Simulation summary

HfNbSe4 (space group P2/m) was studied in rVV10, where its unit cell volume equals 144.3 Å³ and its number of formula units Z equals 1.

Within r2SCAN meta-GGA, Y2CoTi2N5 (space group Cm) is found to have a unit-cell volume (Z = 4) of 448.8 Å³.

Within DFT-LDA, MgCdHgSe3 (space group P-4m2) is found to have a volume of the unit cell (12 atoms) of 323.4 Å³.

Ga4P3Sb (space group R3m) was studied in r2SCAN meta-GGA, where its unit cell volume (hexagonal axes) equals 534.0 Å³, its number of formula units Z equals 3 and its volume per atom equals 22.25 Å³.

Within DFT (PBEsol), Hf3ZrN4 (space group P4/mmm) is found to have a cell volume of 91.79 Å³ and a number of atoms in the cell of 8.

Within DFT-LDA, ordered CaS0.75Se0.25 (space group P4/mmm) is found to have a unit cell volume (8 atoms) of 180.5 Å³.

Sn2SbAs (space group P4/mmm) was studied in DFT (PBE), where its cell volume V equals 108.4 Å³ and its number of formula units Z equals 1.

Within r2SCAN meta-GGA, LiCu3O2 (space group Ibam) is found to have a cell volume of 262.6 Å³, a number of atoms in the cell of 24 and a volume per atom of 10.94 Å³.

Within HSE06 hybrid DFT, Hf2RePt (space group P4/mmm) is found to have a unit cell volume of 71.03 Å³, a number of atoms in the cell of 4 and a volume per atom of 17.76 Å³.

Pt3Au (space group Pm-3m) was studied in CHGNet 0.3.0 (machine-learned potential), where its cell volume V (4 atoms) equals 65.40 Å³.

Within DFT (PBE), SnCd2Zn3O6 (space group P3m1) is found to have a volume of the conventional unit cell (12 atoms) of 179.1 Å³ and a volume per atom of 14.92 Å³.

Within DFT (PBE), orthorhombic magnesium silicon nitride is found to have a unit cell volume of 173.3 Å³ and a number of atoms in the cell of 16.

ZrWSn2Se4S4 (space group C2/m) was studied in r2SCAN meta-GGA, where its unit cell volume equals 608.4 Å³ and its number of atoms in the cell equals 24.

RhB2 (space group Pmmn) was studied in DFT (PBEsol), where its unit cell volume equals 54.27 Å³ and its number of atoms in the cell equals 6.

defect chalcopyrite mercury thiogallate was studied in r2SCAN meta-GGA, where its conventional cell volume (14 atoms) equals 319.6 Å³.

Within HSE06 hybrid DFT, Pt5Li (space group C2/m) is found to have a unit-cell volume of 175.0 Å³ and a number of atoms in the cell of 12.

Ba2MgHgAs4 (space group I-4m2) was studied in PET-MAD-S 1.6 (machine-learned potential), where its unit cell volume equals 431.4 Å³ and its number of formula units Z equals 2.

Within DFT (PBEsol), In2PSb (space group R3m) is found to have a cell volume V (hexagonal axes) of 715.8 Å³ and a number of formula units Z of 6.

IrPd (space group R-3m) was studied in HSE06 hybrid DFT, where its cell volume (hexagonal axes, Z = 3) equals 85.57 Å³.

ZrTiN (space group Pmmn) was studied in r2SCAN meta-GGA, where its unit cell volume (Z = 2) equals 86.70 Å³ and its volume per atom equals 14.45 Å³.

Within HSE06+D3(BJ), Ta4C2Se2TeS (space group Cm) is found to have a unit cell volume of 329.8 Å³ and a number of formula units Z of 2.

tin monosulfide (space group P6_3/mmc) was studied in r2SCAN meta-GGA, where its unit cell volume equals 99.23 Å³ and its number of formula units Z equals 2.

Within PET-OMAD-S+D3(BJ) (machine-learned potential), tellurium monoiodide (space group Aea2) is found to have a cell volume V of 527.9 Å³, a number of formula units Z of 8 and a volume per atom of 32.99 Å³.

Within MACE-MPA-0 (machine-learned potential), Ta3Si (space group P4_2/n) is found to have a volume of the unit cell of 540.0 Å³ and a number of atoms in the cell of 32.